Calculations on orthorhombic F5K2Y in Pnma, no. 62 with r2SCAN yield a density of states effective mass for electrons of 0.56 m0, a Nc at 300 K of 1e+19 cm^-3, an energy distance from the lowest conduction band to the next of 0.67 eV, a mh* of 19 m0, a DOS effective mass m*_DOS (holes) of 17 m0 and an effective density of states for holes at T = 300 K of 1.8e+21 cm^-3. With r2SCAN+rVV10, we obtain for monoclinic SrTe4Y2 in C2/m, no. 12 a shear elastic modulus of 20 GPa and a modulus of elasticity of 49 GPa. Calculations on RhSiTe3 in R-3 with r2SCAN+rVV10 (remark: without LO-TO splitting) yield an ω_max(Γ) of 503 cm^-1. With r2SCAN with HSE06 band edges, we obtain for Sr-site Li in trigonal O6SnSrTe in P312, no. 149 (remark: further charges may be stable) an unpaired-electron count n_unp at a net charge of 0 of 1 and an unpaired-electron count n_unp at a net charge of -1 of 0.00. With r2SCAN, we obtain for alpha-Mn-type Re24Ti5 a CIE 1976 lightness of 83, a CIELAB a* of 0.00, a yellowness (b*) of 4 and a chroma C* of 4. Calculations on monoclinic Cu2F8Zn in P21/c, no. 14 (300 K) with r2SCAN yield a κL of 1.9 W/m·K, a κL (isotopically pure) of 1.9 W/m·K, a lattice thermal conductivity κL for 100 nm grains of 1.6 W/m·K, a phonon thermal diffusivity of 0.66 mm²/s, a constant-volume volumetric heat capacity ρc_v of 2.84 MJ/(m³ K) and a heat-capacity-weighted anharmonic phonon linewidth as a percentage of frequency of 4.2. Calculations on orthorhombic Se5SnSr2 in P21212, no. 18 (at the r2SCAN+rVV10 geometry) with HSE06 yield a computed band-gap energy of 1.75 eV. With r2SCAN shifted to the HSE06 gap, we obtain for TbPaGe2O8 in I-4m2 a no(589 nm) of 1.94 and a refractive index for 589 nm light polarised parallel to the c-axis of 2.02. Calculations on monoclinic Be2CaRb2S4 in C2/m, no. 12 with r2SCAN yield a splitting of the top two valence bands of 0.25 eV. Calculations on a small electron polaron in trigonal BaF6GaIn in P3m1, no. 156 with r2SCAN yield an EST of 1.30 eV, a depth of the level below the bottom of the conduction band of 3.74 eV, a distortion energy E_dist of 2.44 eV and a hopping energy barrier E_hop of 0.89 eV. With r2SCAN, we obtain for PdGeSbO6 in C2/c a ∂Eg/∂p of -13.6 meV/GPa, a computed hydrostatic deformation potential of the gap (dE_g/dlnV) of 2.28 eV, a computed volume deformation potential of the minimum direct band gap of 2.67 eV, a log-log slope of magnetic moment versus volume of -0.01 and a bulk modulus B of 167 GPa. Calculations on monoclinic Ba6Pd3Rh in P21/c, no. 14 with r2SCAN yield a Ba 5d PDOS at EF (states/eV/Ba atom) of 0.64, a Rh 4d PDOS at EF (states/eV/Rh atom) of 0.15 and a Pd 4d PDOS at EF (states/eV/Pd atom) of 0.066. With r2SCAN, we obtain for an amorphous La0.6B0.4O1.5/WS2 monolayer stack (remark: a learned potential made the glass; this method failed its lab check) a volumetric mass density of the gate dielectric of 5.107 g cm⁻³ and an insulator's high-frequency relative permittivity ε∞ of 3.511. With r2SCAN, we obtain for the 193Ir Mössbauer spectrum of BaIr2Ga9 in P6/mmm an Ir isomer shift δ (vs. Ir metal) of 0.26 mm/s. Calculations on the O 1s core level of rhombohedral Li4Nb3O12Ta in R3, no. 146 with HSE06 yield a binding energy with respect to the top of the valence band of 526.15 eV. With r2SCAN, we obtain for Ti10Sn6B in P-31m an E_f of -0.48 eV per atom. With HSE06+D3, we obtain for rhombohedral BiScTe3 in R3m, no. 160 a computed band-gap energy of 0.74 eV. Calculations on MgIn4Ga4 in I4/mmm with r2SCAN yield a reflectivity at 450 nm of 91 %, a reflectivity at 550 nm of 90 %, a reflectivity at 633 nm of 90 % and a reflectivity at 650 nm of 90 %. With BEEF-vdW, we obtain for tetragonal AlCu in P4/mmm, no. 123 a N(E) within ~0.2 eV of EF of 0.320 states/eV per atom and an average band velocity magnitude at EF of 9.107 10⁵ m/s. Calculations on BaSrZn4 in Imm2 with r2SCAN yield a λ of 0.607 and a mean free path le of conduction electrons at 300 K of 4.040 nm. Calculations on hole carriers in rhombohedral B2CaO6Ti in R-3, no. 148 with r2SCAN + SOC yield a Seebeck coefficient at 600 K and a carrier concentration of 1e+18 cm⁻³ of 788 μV/K, a Seebeck coefficient at 600 K and a carrier concentration of 1e+19 cm⁻³ of 590 μV/K, a Seebeck coefficient at 600 K and a carrier concentration of 1e+20 cm⁻³ of 392 μV/K and a Seebeck coefficient at 600 K and a carrier concentration of 1e+21 cm⁻³ of 200 μV/K. With r2SCAN+rVV10, we obtain for monoclinic AgSe2Te3Y6 in C2/m, no. 12 an Ag 4d PDOS at EF (states/eV/Ag atom) of 0.049, an Y 4d PDOS at EF (states/eV/Y atom) of 0.62, a Te 5s PDOS at EF (states/eV/Te atom) of 0.006, a Te 5p PDOS at EF (states/eV/Te atom) of 0.097 and a Se 4p PDOS at EF (states/eV/Se atom) of 0.050. Calculations on B2 InPd with r2SCAN yield a shear elastic modulus of 35.1 GPa, a modulus of elasticity of 96.8 GPa, a Poisson's coefficient ν of 0.38, a volumetric mass density of 10.5 g cm⁻³, a bulk modulus B of 134 GPa and a universal elastic anisotropy index of 2.1. With r2SCAN+U, we obtain for orthorhombic Cr3Fe2O12 in Pbcn, no. 60 an incompressibility of 58 GPa.